Simulation summary

- Nb3SeS8 [C2/m]: r²SCAN+D3(BJ) lowest optical phonon frequency at Γ (imaginary shown as negative) 32.53 cm-1
- AgCu [Amm2]: PBEsol lowest optical phonon frequency at Γ (imaginary shown as negative) -68.44 cm-1
- Ca4Fe [Pm-3m], on the lattice of Ca4Pt: HISS (remark: doubtful: the run may have ended in a false, metastable or unconverged electronic or spin state) lowest optical phonon frequency at Γ (imaginary shown as negative) 25.64 cm-1
- Cs2BaCd2Se4 [C2/m], ε_[100] = +3.6%, uniaxial: r2SCAN lowest optical phonon frequency at Γ (imaginary shown as negative) 33.06 cm-1, average ε∞ 4.460, polarization-averaged long-wavelength refractive index 2.112
- FeRh4Si2 [R-3m]: PET-OMat-S (machine-learned potential) lowest optical phonon frequency at Γ (imaginary shown as negative) 135.7 cm-1
- TaFePtPd [I-4m2]: PBEsol lowest optical phonon frequency at Γ (imaginary shown as negative) 119.9 cm-1
- V6CN2 [P312]: HSE06 lowest optical phonon frequency at Γ (imaginary shown as negative) 216.1 cm-1
- orthorhombic WB, ε_[010] = -2.4%, uniaxial: PBEsol lowest optical phonon frequency at Γ (imaginary shown as negative) 162.8 cm-1
- Cu2CdGeSSe3 [Cm], at 3 GPa: PET-MAD-S 1.6 (machine-learned potential) lowest optical phonon frequency at Γ (imaginary shown as negative) 40.61 cm-1
- Mg2CuAlSe4 [I-42m], +3% equibiaxial strain in (100): SOGGA lowest optical phonon frequency at Γ (imaginary shown as negative) 61.74 cm-1
- β-Co2P2O7: PBEsol lowest optical phonon frequency at Γ (imaginary shown as negative) 59.90 cm-1
- Ag2InGaTe4 [I-4], pressurized to 2 GPa: PBEsol lowest optical phonon frequency at Γ (imaginary shown as negative) 23.73 cm-1
- Sr6SnPbNF [F-43m], constrained to the Ca6SnPbNF lattice: PBEsol lowest optical phonon frequency at Γ (imaginary shown as negative) 34.67 cm-1
- Ni5PdCu2 [I4/mmm]: HSE06 (remark: doubtful) lowest optical phonon frequency at Γ (imaginary shown as negative) 100.9 cm-1
- Au3BiSe4 [C2/m]: PBEsol lowest optical phonon frequency at Γ (imaginary shown as negative) -73.07 cm-1
- LaHgAsO [P4/nmm]: HSE06 lowest optical phonon frequency at Γ (imaginary shown as negative) 33.65 cm-1
- ScInN2 [I4_1/amd]: PBEsol lowest optical phonon frequency at Γ (imaginary shown as negative) 140.6 cm-1, average ε∞ 9.540, lattice thermal conductivity at room temperature, averaged over x, y and z 12.13 W/m·K, phonon thermal conductivity perpendicular to the c-axis at room temperature 12.49 W/m·K, κL along the c axis at room temperature 11.39 W/m·K, direction-averaged lattice contribution to the thermal conductivity at room temperature with every element isotopically pure 12.13 W/m·K
- NbPt [P4/mmm]: PBEsol lowest optical phonon frequency at Γ (imaginary shown as negative) 144.0 cm-1
- NbRu2CN2 [Amm2]: SevenNet-0 (machine-learned potential) lowest optical phonon frequency at Γ (imaginary shown as negative) -127.0 cm-1
- YMgPd6 [P4/mmm]: PBEsol lowest optical phonon frequency at Γ (imaginary shown as negative) 96.42 cm-1, phonon-limited in-plane resistivity ρab at room temperature 16.88 micro-ohm cm, phonon-limited resistivity along the c axis at room temperature 16.54 micro-ohm cm, λe-ph 0.315, electronic mean free path at room temperature 8.914 nm
- LiI [P-3m1], ε_[1-100] = -1%, uniaxial: r²SCAN+D3(BJ) lowest optical phonon frequency at Γ (imaginary shown as negative) 47.12 cm-1
- BaSbAsO6 [P312]: SevenNet-l3i5+D3(BJ) (machine-learned potential) lowest optical phonon frequency at Γ (imaginary shown as negative) 95.66 cm-1
- Cs5AgCl4 [I4/mmm], ε_[001] = -1.6%, uniaxial: HSE06 lowest optical phonon frequency at Γ (imaginary shown as negative) 15.85 cm-1
- Lu3Zr [Pm-3m], constrained to the Sc3Zr lattice: MACE-MPA-0 (machine-learned potential) lowest optical phonon frequency at Γ (imaginary shown as negative) 66.68 cm-1
- IrRuCu2Al4 [P3m1]: PET-OMat-S (machine-learned potential) lowest optical phonon frequency at Γ (imaginary shown as negative) 65.12 cm-1
- Ba2SrS3 [Immm]: PET-OMAD-S (machine-learned potential) lowest optical phonon frequency at Γ (imaginary shown as negative) 75.22 cm-1
- HgPbS2 [P-4m2]: HSE06 lowest optical phonon frequency at Γ (imaginary shown as negative) 25.43 cm-1
- CsRb3H4Se4 [P1], uniaxial strain ∥ [100]: -3%, transverse dimensions constant: PBEsol lowest optical phonon frequency at Γ (imaginary shown as negative) 21.59 cm-1, average ε∞ 3.266, polarization-averaged long-wavelength refractive index 1.807
- Mg3BN3 [P4/mmm], ε_[001] = +2%, uniaxial: PBEsol lowest optical phonon frequency at Γ (imaginary shown as negative) 153.2 cm-1
- MnCoF6 [R-3]: r2SCAN (remark: not the ground state) lowest optical phonon frequency at Γ (imaginary shown as negative) 130.3 cm-1
- BaAl2SiSe6 [P1], +2.4% (010) biaxial strain, out-of-plane dimension fixed: r2SCAN lowest optical phonon frequency at Γ (imaginary shown as negative) 39.79 cm-1
- Ti2CrMn2Fe [C2/m]: PBEsol lowest optical phonon frequency at Γ (imaginary shown as negative) 182.5 cm-1